Calculated properties

indium(III) selenide (In2Se3) (Imm2, #44) / r²SCAN+rVV10 shifted to the HSE06 gap / refractive index at 589 nm (along a) 2.71 / refractive index at 589 nm (along b) 3.00 / refractive index at 589 nm (along c) 3.07
Im-3m W(110) on P-4m2 AlInP2(112) [zincblende (110)] / r²SCAN+rVV10 (remark: this method failed a lab check: work of separation) / work of separation 3.14 J/m²